First-principles data

CsRb(SH)2 (I4/m)
functional: PBEsol, with the gap widened to HSE06's
electronic dielectric constant with a scissor shift to the HSE06 band gap: 3.2
ε_static (Eg widened to the HSE06 value): 9.7

GaSnO₃ (P3̄1m)
functional: PBEsol, with the gap widened to HSE06's
electronic dielectric constant with a scissor shift to the HSE06 band gap: 4.0
ε_static (Eg widened to the HSE06 value): 11.5

ZnSnAsP (I2₁2₁2₁)
functional: PBEsol, with the gap widened to HSE06's
electronic dielectric constant with a scissor shift to the HSE06 band gap: 11.3
ε_static (Eg widened to the HSE06 value): 13.6